CaCuLaPd [Amm2] by r2SCAN meta-GGA => unit cell volume 196.2 Å³, number of atoms in the cell 8, volume per atom 24.53 Å³
Ba2O9Sn3Sr [P-3m1] by PBE+D3(BJ) => unit cell volume (15 atoms) 217.0 Å³, volume per atom 14.46 Å³